First-principles data

[r2SCAN] CuSn2Sb3 [Cc]: shear elastic modulus = 24 GPa, modulus of elasticity = 62 GPa
[r2SCAN] Ca6Ta7N14 [P-1]: smallest eigenvalue of the plasma frequency tensor = 2.46 eV, ratio of the two largest principal plasma energies (smaller/larger) = 0.88, solar absorptance of a flat surface = 58 %, light transmittance τ_v of a layer of thickness 200 nm under daylight illumination = 14 %, plasmonic figure of merit −ε′/ε″ at 555 nm = 0.00, R(555 nm) = 18 %